First-principles data

r²SCAN run on tetragonal CuGaLaNiSn in P4/nmm, No. 129, 119Sn Mössbauer spectrum finished: Sn Mössbauer shift δ (w.r.t. CaSnO3 or SnO2) = 1.71 mm/s, quadrupole splitting ΔEQ of Sn = 1.19 mm/s, Sn-site Vzz = -14.3 ×10²¹ V/m², quadrupole asymmetry parameter for tin = 0.00
r²SCAN run on orthorhombic Fe3S4Tl2 in Ibam, No. 72 finished: effective mass of electrons = 4.10 m₀
SevenNet-0 (machine-learned potential) run on orthorhombic Sb3Sn in Pmm2, No. 25 finished: volume = 31.5 Å³/atom
r²SCAN and r²SCAN+rVV10 run on hexagonal AsNaSr in P-62m, No. 189 (remark: signs depend on the cell's orientation) finished: Pockels coefficient r11 = -2.27 pm/V
PBEsol run on trigonal Ag2F6Ir in P-31m, No. 162, neutral F vacancy, vs. pure elements, 27 atoms/cell finished: ΔEf = 3.70 eV
r²SCAN run on tetragonal InTe2Tl, (100) surface finished: γ_surf = 0.18 J m⁻²
LDA run on monoclinic InPS2Se2 in C2, No. 5, (100) surface, 5.9 Å thick film (remark: doubtful: it includes the strain energy of another functional's geometry) finished: γ_surf = 0.41 J m⁻²
r²SCAN run on Na7US6 in R3 finished: in-plane electron effective mass m*ab = 6.6 m₀
r²SCAN run on monoclinic FO2Sb in P21/c, No. 14 finished: G = 33 GPa, tensile modulus = 82 GPa
r²SCAN run on CuZn2GaS4 in I-42m, Cu and Zn on each other's sites, charge: 0 finished: swap energy ΔE_swap for two nearby atoms = 0.30 eV
r²SCAN and r²SCAN+rVV10 run on orthorhombic BiHO6Se2 in Cmc21, No. 36 finished: high-frequency relative permittivity = 3.33, ionic part of the relative permittivity = 9.17, optical refractive index = 1.82, optical birefringence = 0.251, reflectivity below the band gap = 0.085, αe = 17.1 Å³ per formula unit
r²SCAN run on Mo3Al2B12 in Cmmm finished: calculated density = 5.11 g/cc, formation energy ΔEcp relative to the most competing phases = 77 meV/atom, cohesive energy per atom = 5.97 eV atom⁻¹, N(EF) = 0.16 per eV per atom